Simulation summary

With hybrid DFT (HSE06), we obtain for ordered CdSe₀.₅S₀.₅ in P3m1 (temperature: 300) a lattice thermal conductivity along the most conductive direction at 300 K from the Boltzmann transport equation with HSE06 of 10.53 W/(m·K), an isotopically pure mean κ_L at 300 K (HSE06, BTE) of 10.29 W/(m·K), a fractional four-phonon scattering rate Γ_4/Γ_tot of heat-carrying phonons at 300 K from the HSE06 Boltzmann transport equation (BTE) of 33.1 %, a Λ at κ_cum/κ_L = 0.5 (HSE06 phonon BTE, 300 K) of 278.8 nm, a lattice thermal conductivity along the a axis at 300 K from the Boltzmann transport equation with HSE06 of 9.81 W/(m·K) and a κ_ph,b (300 K, HSE06 BTE) of 9.81 W/(m·K).